tetragonal Rh2PdZn3 (P4/mmm); PBEsol+DMFT; electronic heat capacity coefficient γ 5.778 mJ/(mol K²)
rhombohedral Ni3In2Se2 (R-3m), under 4 GPa pressure; PBEsol+DMFT; electronic heat capacity coefficient γ 9.975 mJ/(mol K²)
cubic VRu3 (Pm-3m); PBEsol+DMFT; electronic heat capacity coefficient γ 12.468 mJ/(mol K²)
MoGaB4 (Immm); PBEsol+DMFT; electronic heat capacity coefficient γ 5.874 mJ/(mol K²)
MgNiGaO4 (Imma), +1% biaxial strain in the (100) plane, other dimensions held; PBEsol+DMFT; electronic heat capacity coefficient γ 26.852 mJ/(mol K²)
hexagonal Y3Rh2AuIn3 (P-62m); PBEsol+DMFT; electronic heat capacity coefficient γ 14.400 mJ/(mol K²)
monoclinic Ta3NbN5 (Cm); PBEsol+DMFT; electronic heat capacity coefficient γ 3.726 mJ/(mol K²)
B2 RhIn; PBEsol+DMFT; electronic heat capacity coefficient γ 4.456 mJ/(mol K²)
monoclinic V2Te3 (C2/m), 2D slab, 1 ML; PBEsol+DMFT; electronic heat capacity coefficient γ 11.875 mJ/(mol K²)
cubic TiIrCoAl (F-43m); PBEsol+DMFT; electronic heat capacity coefficient γ 21.780 mJ/(mol K²)
rhombohedral YCuO3 (R-3c), (0001) in-plane biaxial strain of -0.8%; PBEsol+DMFT; electronic heat capacity coefficient γ 4.040 mJ/(mol K²)
tetragonal VFe3 (I4/mmm); PBEsol+DMFT; electronic heat capacity coefficient γ 71.60 mJ/(mol K²)
orthorhombic ordered MgNi2As0.5P1.5 (Amm2), +3.6% shear, axes [100] and [001]; PBEsol+DMFT; electronic heat capacity coefficient γ 5.630 mJ/(mol K²)
tetragonal ordered LaCr2Si1.5Ge0.5C (I4mm); PBEsol+DMFT; electronic heat capacity coefficient γ 34.362 mJ/(mol K²)
Pt (platinum), (111) thin film, approximately 9 Å thick, with Ni on the outermost Pt sites; PBEsol+DMFT; electronic heat capacity coefficient γ 11.07 mJ/(mol K²)
tetragonal MgWRh2 (P4/mmm); PBEsol+DMFT; electronic heat capacity coefficient γ 5.736 mJ/(mol K²)